Simulation summary

crystal & symmetry & method & remark & extinction coefficient at 193 nm \\
\hline
2H-CuO$_2$Y & P6$_3$/mmc & HSE06 & doubtful: two programs disagree under PBEsol & 0.614 \\